Computed values

Calculations on Hf2Zn2LuF15 in P2/c with PBE0 yield a unit-cell volume (Z = 2) of 703.6 Å³ and a volume per atom of 17.59 Å³. Calculations on C15 Zn2Hf in Fd-3m with LDA yield a unit-cell volume (24 atoms) of 357.9 Å³. Calculations on CdPbSeTe in R3m with PET-MAD-S 1.6 (machine-learned potential) yield a unit-cell volume (hexagonal axes) of 344.9 Å³ and a number of atoms in the cell of 12. Calculations on PbSn3Au2 in P42/mcm with PET-OMat-S (machine-learned potential) yield a unit-cell volume of 323.5 Å³ and a number of atoms in the cell of 12. Calculations on MoWS2Se2 in P3m1 with SevenNet-l3i5+D3(BJ) (machine-learned potential) yield a unit-cell volume (6 atoms) of 112.8 Å³. Calculations on MoW3S8 in Pmm2 with GFN1-xTB (tight binding) yield a unit-cell volume (12 atoms) of 205.9 Å³. Calculations on PtIr6Rh in P4/mmm with r²SCAN yield a unit-cell volume of 114.2 Å³ and a number of atoms in the cell of 8. Calculations on Ca3AlN in Pm-3m with SevenNet-l3i5 (machine-learned potential) yield a unit-cell volume of 118.0 Å³ and a number of atoms in the cell of 5.